| formula | space group | functional | result |
|---|---|---|---|
| yttrium platinum antimonide (YPtSb) | F-43m | PET-OMAD-S (machine-learned potential) | volume of the conventional unit cell 278.8 Å³; number of atoms in the cell 12 |
| FeRh$_4$ZnPb$_2$ | P4/mmm | PBEsol | volume of the conventional unit cell (Z = 1) 123.6 Å³ |
| Ca2AlSi3 | Imm2 | BEEF-vdW | volume of the conventional unit cell (Z = 2) 254.7 Å³ |
| Mg$_2$Pb$_3$Se$_3$TeS | Imm2 | PBEsol | volume of the conventional unit cell 520.1 Å³; number of formula units Z 2; volume per atom 26.01 Å³ |
| C9H18ClNO2 | P21 | r2SCAN+rVV10 | volume of the conventional unit cell (62 atoms) 513.4 Å³ |
| kappa-Hf$_9$W$_4$S | - | r2SCAN | volume of the conventional unit cell (Z = 2) 557.8 Å³ |
| beta-trisilicon tetranitride | P6$_3$/m | PBEsol | volume of the conventional unit cell 146.5 Å³; number of formula units Z 2 |
| ScCdNi$_4$ | F-43m | HSE03 | volume of the conventional unit cell 318.8 Å³; number of atoms in the cell 24 |